Calculated properties

r²SCAN+rVV10 run on NaHgAs (space group P-62m) finished: mean atomic volume = 22.2 Å^3/atom
DFT-r2SCAN run on InGa₃AlSb₅ (space group Imm2) finished: mean atomic volume = 30.2 Å^3/atom